Computed values

We ran PET-OMAD-S (machine-learned potential) on Pt5La (P6/mmm, hexagonal) and found that its volume of the unit cell (6 atoms) is 110.6 Å³ and its volume per atom is 18.44 Å³.

We ran r2SCAN on Y2MnIr3 (P63/mmc) and found that its unit cell volume is 213.5 Å³ and its number of formula units Z is 2.

We ran MS0 on Sc2GaInN4 (R3m, rhombohedral) and found that its unit cell volume (hexagonal axes) is 339.5 Å³, its number of atoms in the cell is 24 and its volume per atom is 14.14 Å³.

When HgZn5Se5Te (P3m1, trigonal) is calculated with Stillinger-Weber (force field), the cell volume V (12 atoms) is 295.2 Å³.

We ran r2SCAN on hafnium molybdate (P6_3/m, hexagonal) and found that its volume of the unit cell (Z = 6) is 1467 Å³.

When chalcopyrite cadmium germanium arsenide (I-42d, tetragonal) is calculated with r2SCAN, the conventional cell volume (Z = 4) is 404.9 Å³.

When scheelite-type yttrium arsenate (I4_1/a, tetragonal) is calculated with PBEsol, the unit cell volume (24 atoms) is 278.0 Å³ and the volume per atom is 11.58 Å³.

When Zn16Sn8Si8BiP31 (P1, triclinic) is calculated with r2SCANh, the volume of the conventional unit cell (Z = 1) is 1340 Å³.

We ran r2SCAN on HfTiNbN3 (P3m1) and found that its volume of the unit cell is 63.72 Å³ and its number of formula units Z is 1.

When ZnAg5Pm (P4_2/mmc, tetragonal) is calculated with r2SCAN, the unit cell volume is 267.1 Å³ and the number of atoms in the cell is 14.

We ran r2SCAN+rVV10 on K3BP2 (R-3m) and found that its unit cell volume (hexagonal axes, Z = 3) is 505.3 Å³ and its volume per atom is 28.07 Å³.

We ran HSEsol on CuBaB2O5 (C2, monoclinic) and found that its volume of the conventional unit cell is 230.9 Å³ and its number of atoms in the cell is 18.

We ran rev-vdW-DF2 on SnCdO2 (Pm, monoclinic) and found that its conventional cell volume is 71.87 Å³ and its number of formula units Z is 1.

We ran MS2 on platinum (Fm-3m, cubic) and found that its unit cell volume (4 atoms) is 59.55 Å³.

When B2PN (I-42d, tetragonal) is calculated with vdW-DF2, the conventional cell volume is 143.7 Å³, the number of atoms in the cell is 16 and the volume per atom is 8.983 Å³.

When Sn8CrCd7Cu16Te16S16 (Fmm2, orthorhombic) is calculated with r2SCAN+rVV10, the unit-cell volume (256 atoms) is 6374 Å³.

We ran MACE-MPA-0 (machine-learned potential) on wolframite-type scandium tantalate (P2/c, monoclinic) and found that its unit-cell volume is 143.7 Å³ and its number of formula units Z is 2.

We ran r2SCAN+rVV10 on Cr3NiO6 (R3, rhombohedral) and found that its conventional cell volume (hexagonal axes) is 282.3 Å³, its number of atoms in the cell is 30 and its volume per atom is 9.410 Å³.

When WVTa4 (P4mm, tetragonal) is calculated with GAM, the conventional cell volume is 102.7 Å³ and the number of atoms in the cell is 6.

When Cd5S2Se2Te (C2/m, monoclinic) is calculated with PBEsol, the volume of the unit cell is 444.9 Å³, the number of atoms in the cell is 20 and the volume per atom is 22.24 Å³.

We ran PBEsol on Bi3Ir4Hf4Sb (P-43m, cubic) and found that its conventional cell volume is 256.8 Å³ and its number of formula units Z is 1.

When SiGe5N8 (I-4) is calculated with r2SCAN, the volume of the unit cell is 306.9 Å³ and the number of formula units Z is 2.

We ran r2SCAN+SOC on Al2Au3PdZr2 (P3m1, trigonal) and found that its volume of the unit cell is 144.2 Å³, its number of formula units Z is 1 and its volume per atom is 18.02 Å³.

When Hf3WY3N8 (R-3m, rhombohedral) is calculated with MACE-MPA-0 (machine-learned potential), the conventional cell volume (hexagonal axes) is 593.6 Å³ and the number of atoms in the cell is 45.